r2SCAN meta-GGA run on Hf2NbIn [Cmcm] finished: cell volume V (16 atoms) = 329.9 Å³
MACE-MPA-0 (machine-learned potential) run on CaH4O2Br2 [C2/m] finished: cell volume V (Z = 2) = 345.7 Å³
r2SCAN meta-GGA run on YAlCO [P63mc] finished: cell volume V (8 atoms) = 107.0 Å³
DFT-LDA run on Na2CuAs [Cmcm] finished: cell volume V (Z = 4) = 312.4 Å³, volume per atom = 19.52 Å³
DFT (PBE) run on CsRhPtPb2 [Cccm] finished: cell volume V (Z = 4) = 613.8 Å³
DFT-LDA run on cubic BaCl2 [Fm-3m] finished: cell volume V = 361.3 Å³, number of formula units Z = 4
optB88-vdW run on rutile ZnF2 [P42/mnm] finished: cell volume V = 72.29 Å³, number of formula units Z = 2
r2SCAN+rVV10 run on α-Na2MoO4 finished: cell volume V (Z = 8) = 732.5 Å³, volume per atom = 13.08 Å³
DFT (PBEsol) run on ZrIrCo [Imma] finished: cell volume V = 178.0 Å³, number of atoms in the cell = 12
DFT (PBEsol) run on In2Ag12AlGa [I4/mmm] finished: cell volume V = 544.5 Å³, number of formula units Z = 2
r2SCAN meta-GGA run on KTeO3 [Ima2] finished: cell volume V = 618.8 Å³, number of atoms in the cell = 40
OFR2 run on Ti3AlC2 [P63/mmc] finished: cell volume V = 150.7 Å³, number of atoms in the cell = 12
DFT (PBE) run on Ti2NI [P-6m2] finished: cell volume V = 62.25 Å³, number of formula units Z = 1, volume per atom = 15.56 Å³
r2SCAN+rVV10 run on C18H12MnNO7 [P-1] finished: cell volume V (Z = 2) = 833.8 Å³
MACE-MPA-0+D3(BJ) (machine-learned potential) run on ordered TiNCl0.5Br0.5 [Pmm2] finished: cell volume V (6 atoms) = 104.0 Å³
r2SCAN meta-GGA run on Hf3N4 [Pnma] finished: cell volume V (28 atoms) = 338.8 Å³, volume per atom = 12.10 Å³
DFT (PBEsol) run on NiCoB2 [P2_1/m] finished: cell volume V (8 atoms) = 61.66 Å³
r2SCAN+D3(BJ) run on CsLiOsO4 [I-4] finished: cell volume V = 290.7 Å³, number of atoms in the cell = 14
TPSS run on CaTl2PbBr6 [R3] finished: cell volume V (hexagonal axes) = 1142 Å³, number of atoms in the cell = 30, volume per atom = 38.08 Å³
r2SCAN+rVV10 run on K3Ag3P2 [R-3m] finished: cell volume V (hexagonal axes) = 617.0 Å³, number of atoms in the cell = 24, volume per atom = 25.71 Å³
r2SCAN meta-GGA run on Pr3Rh2Tl3 [P-62m] finished: cell volume V (Z = 1) = 203.4 Å³
DFT (PBEsol) run on Mo2W5 [R-3m] finished: cell volume V (hexagonal axes) = 327.5 Å³, number of atoms in the cell = 21
r2SCAN meta-GGA run on Sn2C [Fm-3m] finished: cell volume V = 251.5 Å³, number of atoms in the cell = 12
HSE06 hybrid DFT run on TiNb2Ga3 [Cmmm] finished: cell volume V = 191.8 Å³, number of formula units Z = 2
DFT (PBEsol) run on Cr4Fe5 [I4/mmm] finished: cell volume V (Z = 2) = 196.5 Å³
r2SCAN meta-GGA run on V2Fe [I4/mmm] finished: cell volume V = 76.92 Å³, number of atoms in the cell = 6
r2SCAN meta-GGA run on CaYThSb3 [Imm2] finished: cell volume V = 383.3 Å³, number of atoms in the cell = 12, volume per atom = 31.94 Å³
HSEsol run on ordered In0.2Al0.8N [Cmc2_1] finished: cell volume V (40 atoms) = 442.8 Å³
r2SCAN+U run on Rb2FePu3O12 [C2/m] finished: cell volume V = 619.6 Å³, number of formula units Z = 2
rev-vdW-DF2 run on Ac2SiBr2 [P-3m1] finished: cell volume V (Z = 1) = 179.5 Å³
DFT (PBEsol) run on CuAlF4 [P-43m] finished: cell volume V (Z = 1) = 81.55 Å³, volume per atom = 13.59 Å³
AM05 run on RhIn2 [Fm-3m] finished: cell volume V (Z = 4) = 248.5 Å³